Computed values

## Sr₄Mg₂Sb₃As [Cm]
PBEsol results
cell volume (20 atoms): 638.5 Å³

## NiPd₃Si₈ [Pm-3m]
PET-OMat-S (machine-learned potential) results
unit-cell volume: 187.0 Å³
number of formula units Z: 1